DFT results

When La2PtPdP2 (space group P-6m2) (-1% biaxial strain in the (0001) plane) is calculated with PBEsol, the lowest zone-center optical phonon frequency (negative if imaginary) is 30.18 cm⁻¹.